Simulation summary

formula; symmetry; method; result
orthorhombic NaAs4O6Br; Pnma; r2SCAN+rVV10; "unit cell volume (48 atoms) 781.9 Å³; volume per atom 16.29 Å³"
orthorhombic AlPt2Ca2; Immm; r²SCAN; "unit cell volume 212.3 Å³; number of formula units Z 2"
CaLuScZrS6; C2; r²SCAN; "unit cell volume 484.6 Å³; number of atoms in the cell 20; volume per atom 24.23 Å³"
tetragonal Pd6FeTa; P4/mmm; r²SCAN; "unit cell volume 118.7 Å³; number of atoms in the cell 8"
trigonal ZnCdO2; P3m1; r²SCAN; "unit cell volume 55.64 Å³; number of formula units Z 1"
tetragonal WRuO4; I41md; GGA-PBEsol; unit cell volume (24 atoms) 258.8 Å³
TiO2; P-31m; r2SCAN+U; unit cell volume (9 atoms) 92.07 Å³
trigonal Mg2BaP2; P-3m1; r²SCAN; "unit cell volume 125.6 Å³; number of formula units Z 1"